1. Ga2Se2S in No. 9: r2SCAN field gradient Vzz (S) -10.8 ×10²¹ V/m², field gradient's asymmetry (S) 0.15, quadrupole coupling size (S) 18.1 MHz, highest NQR line (S) 9.06 MHz
2. NaGaPo2 in I4/mcm: r²SCAN+rVV10 field gradient Vzz (Po) -80.5 ×10²¹ V/m², field gradient's asymmetry (Po) 0.32
3. Pb2VCl6 in No. 148: r²SCAN+U+rVV10 field gradient Vzz (Cl) -3.92 ×10²¹ V/m², field gradient's asymmetry (Cl) 0.36, quadrupole coupling size (Cl) 7.75 MHz, highest NQR line (Cl) 3.96 MHz
4. Ca2Ir2Zn3Sn in No. 8: r2SCAN field gradient Vzz (Sn) 7.01 ×10²¹ V/m², field gradient's asymmetry (Sn) 0.76
5. SrCo2GaN in No. 63: r2SCAN field gradient Vzz (N) -1.50 ×10²¹ V/m², field gradient's asymmetry (N) 0.69, quadrupole coupling size (N) 0.740 MHz, highest NQR line (N) 0.683 MHz
6. HgCdAsBr in Pmma: r²SCAN+rVV10 field gradient Vzz (Cd) -15.3 ×10²¹ V/m², field gradient's asymmetry (Cd) 0.59, field gradient Vzz (As) -5.25 ×10²¹ V/m², field gradient's asymmetry (As) 0.62, quadrupole coupling size (As) 39.5 MHz, highest NQR line (As) 21.0 MHz
7. Co2NbIn in No. 123: r2SCAN field gradient Vzz (Co) -3.65 ×10²¹ V/m², field gradient's asymmetry (Co) 0.00, quadrupole coupling size (Co) 37.1 MHz, highest NQR line (Co) 7.95 MHz, field gradient Vzz (Nb) 5.38 ×10²¹ V/m², field gradient's asymmetry (Nb) 0.00
8. Pd3AuBi2Sb6 in No. 148: r2SCAN field gradient Vzz (Pd) -1.59 ×10²¹ V/m², field gradient's asymmetry (Pd) 0.22, quadrupole coupling size (Pd) 25.4 MHz, highest NQR line (Pd) 7.55 MHz, field gradient Vzz (Bi) 2.85 ×10²¹ V/m², field gradient's asymmetry (Bi) 0.00
9. C21H21OP in No. 146: r²SCAN+rVV10 field gradient Vzz (P) -1.44 ×10²¹ V/m², field gradient's asymmetry (P) 0.00, field gradient Vzz (O) 8.05 ×10²¹ V/m², field gradient's asymmetry (O) 0.00, quadrupole coupling size (O) 4.98 MHz, highest NQR line (O) 1.49 MHz
10. Na3Cd2TcO6 in C2/m: r2SCAN field gradient Vzz (Cd) 5.66 ×10²¹ V/m², field gradient's asymmetry (Cd) 0.47, field gradient Vzz (Tc) -8.74 ×10²¹ V/m², field gradient's asymmetry (Tc) 0.38, quadrupole coupling size (Tc) 27.3 MHz, highest NQR line (Tc) 4.49 MHz
11. BiGa2O2(AsO4) in No. 15: r2SCAN field gradient Vzz (Bi) 24.3 ×10²¹ V/m², field gradient's asymmetry (Bi) 0.95, quadrupole coupling size (Bi) 248 MHz, highest NQR line (Bi) 38.2 MHz, field gradient Vzz (Ga) 7.32 ×10²¹ V/m², field gradient's asymmetry (Ga) 0.72
12. ZrTiSi2 in No. 11: r2SCAN field gradient Vzz (Zr) -1.65 ×10²¹ V/m², field gradient's asymmetry (Zr) 0.14, quadrupole coupling size (Zr) 7.00 MHz, highest NQR line (Zr) 2.09 MHz, field gradient Vzz (Ti) -0.35 ×10²¹ V/m², field gradient's asymmetry (Ti) 0.95
13. K2PbSnSb2 in No. 156: r²SCAN+rVV10 field gradient Vzz (Pb) -1.12 ×10²¹ V/m², field gradient's asymmetry (Pb) 0.00, field gradient Vzz (Sn) -2.17 ×10²¹ V/m², field gradient's asymmetry (Sn) 0.00
14. Sr2YSbO6 in Fm-3m: r2SCAN field gradient Vzz (Sr) 0.00 ×10²¹ V/m², field gradient Vzz (Y) 0.00 ×10²¹ V/m², field gradient Vzz (Sb) 0.00 ×10²¹ V/m², field gradient Vzz (O) 5.21 ×10²¹ V/m², field gradient's asymmetry (O) 0.00, quadrupole coupling size (O) 3.23 MHz
15. FeNi12As3 in No. 123: r2SCAN field gradient Vzz (Fe) 1.10 ×10²¹ V/m², field gradient's asymmetry (Fe) 0.00
16. hafnium silicon telluride in No. 129: r²SCAN+rVV10 field gradient Vzz (Hf) 3.96 ×10²¹ V/m², field gradient's asymmetry (Hf) 0.00, quadrupole coupling size (Hf) 323 MHz, highest NQR line (Hf) 69.2 MHz, field gradient Vzz (Si) -6.07 ×10²¹ V/m², field gradient's asymmetry (Si) 0.00